Calculated properties

| formula | symmetry | theory | result |
|---|---|---|---|
| InZn<sub>2</sub>YMg | F222 | rMS-RPBEl | volume of the unit cell 423.0 Å³; number of formula units Z 4 |
| cubic perovskite MoBaO<sub>3</sub> | Pm-3m | r2SCAN | unit cell volume 66.65 Å³; number of atoms in the cell 5 |
| Pb<sub>3</sub>Cd<sub>3</sub>S<sub>2</sub>Se<sub>4</sub> | P3m1 | N12 | volume of the conventional unit cell 382.6 Å³; number of atoms in the cell 12; volume per atom 31.88 Å³ |
| AlFe<sub>2</sub>ScO<sub>6</sub> | P4/mmm | PBEsol | unit-cell volume (Z = 1) 98.72 Å³ |
| Al4NAs2Sb | I-4 | LDA | unit cell volume (16 atoms) 313.9 Å³; volume per atom 19.62 Å³ |
| Sc<sub>2</sub>GeF<sub>8</sub> | P4/nmm | r2SCAN+rVV10 | volume of the conventional unit cell (22 atoms) 356.4 Å³ |
| Sn<sub>3</sub>In<sub>2</sub>Ag<sub>3</sub> | R-3m | PBEsol | unit cell volume (hexagonal axes, 24 atoms) 533.9 Å³; volume per atom 22.25 Å³ |
| zinc-blende CdTe | F-43m | CHGNet 0.3.0 (machine-learned potential) | unit cell volume (Z = 4) 292.1 Å³; volume per atom 36.51 Å³ |
| Ba4CrRe2O12 | R-3m | PBE+U | cell volume V (hexagonal axes, 57 atoms) 795.7 Å³ |
| In<sub>2</sub>BaTe<sub>4</sub> | P4/nbm | PET-OMat-S (machine-learned potential) | unit cell volume (14 atoms) 552.3 Å³ |
| PdK<sub>2</sub>Te<sub>2</sub> | Immm | r2SCAN+rVV10 | unit cell volume (10 atoms) 319.1 Å³ |
| Fr3CsPt2H4 | Amm2 | HSE06 | cell volume V 564.0 Å³; number of formula units Z 2; volume per atom 28.20 Å³ |
| CrBaO<sub>4</sub> | Pnma | HSE06 | unit-cell volume (Z = 4) 374.6 Å³ |
| Mg(IO3)2 | P21 | HSE06 | unit cell volume 277.6 Å³; number of formula units Z 2; volume per atom 15.42 Å³ |
| Cu<sub>2</sub>MgS<sub>2</sub> | P-4m2 | PBE | volume of the unit cell 88.54 Å³; number of atoms in the cell 5 |
| AlMnGe | Pnma | r2SCAN | volume of the unit cell 153.7 Å³; number of atoms in the cell 12 |